With mTASK, we obtain for Ge(C) in RbCrC2O6 in No. 148 (substitution level 1/8) a net spin magnetization integrated over the cell of 12 Bohr magnetons and a max. atomic spin moment m_s of 3.170 Bohr magnetons.
Calculations on Y4Sn2Sb in No. 122 with DFT (r2SCAN) yield a Curie point of 113 K, a magnetic transition temperature (MFA) of 129 K, a Curie–Weiss temperature of 129 K and an energy width of the spin-wave spectrum of 378 meV.
Calculations on Cs(i) in CsCdP3O9 in No. 62 (in the growth environment that most promotes this defect) with r2SCAN with HSE06 band edges (remark: further charges may be stable) yield a defect formation energy at the valence band maximum (q = +1) of -2.74 eV.
Calculations on In7GaSb24S48 in No. 8 with HSE06+D3 yield a mean atomic volume of 24 A^3/atom.
Calculations on TiMo6 in No. 166 with DFT (r2SCAN) yield a Re(ε) at 633 nm of -3.5 and an imaginary part of the dielectric constant at a wavelength of 633 nm of 30.
With r2SCAN with spin–orbit coupling, we obtain for electrons in Th2B2C3 in No. 58 (remark: The undoped crystal's own electrons and holes change the coefficient by 10 μV/K or more up to 10²¹ per cm³ at 300 K, up to 10²¹ at 600 K and up to 10²¹ at 900 K, and the second set's often at heavier doping and lower temperature too. Those values hang on the overlap, and on giving electrons and holes the same relaxation time. r2SCAN can close a real gap. HSE06 gives these bands no gap) a thermoelectric power at 600 K and a carrier density of 1e+18 cm⁻³ of -28 μV/K, a thermoelectric power at 600 K and a carrier density of 1e+19 cm⁻³ of -29 μV/K, a thermoelectric power at 600 K and a carrier density of 1e+20 cm⁻³ of -29 μV/K and a thermoelectric power at 600 K and a carrier density of 1e+21 cm⁻³ of -28 μV/K.
Calculations on BaSr3Cl4Br4 in No. 107 with DFT (PBEsol) yield a mean atomic volume of 31 A^3/atom.
With r2SCAN+rVV10, we obtain for Tl2ReCl4F2 in No. 12 a shortest Re–F distance of 1.96 angstrom, a shortest Re–Cl distance of 2.36 angstrom and a shortest Tl–F distance of 2.78 angstrom.
With DFT (r2SCAN), we obtain for BaAgIn2 in R3m an interband ε_2 at 0.5 eV of 18, an interband ε_2 at 0.75 eV of 24, an interband ε_2 at 1 eV of 20, an interband ε_2 at 1.25 eV of 22, an interband ε_2 at 1.5 eV of 20 and an interband ε_2 at 2 eV of 11.
Calculations on the (Na(i)–C(Si)) defect complex in elemental silicon (Si) with DFT (r2SCAN) (remark: the host may rearrange around C_Si–Na_i(-1)) yield a transition level (+1/-1) above E_v of 0.61 eV.
Calculations on V2CoIr in P4/mmm with DFT (r2SCAN) yield a volume-specific absorption cross-section σ_abs/V of a small sphere in H₂O (400–700 nm) of 8.1 μm²/μm³ and a volume-specific absorption cross-section σ_abs/V of a small sphere in H₂O (700–1350 nm) of 3.3 μm²/μm³.
With DFT (r2SCAN), we obtain for Y3RhAl3Sn2 in No. 189 a reflectance dip wavelength of 400 nm and a reflectance at the local minimum of the reflection spectrum of 46 %.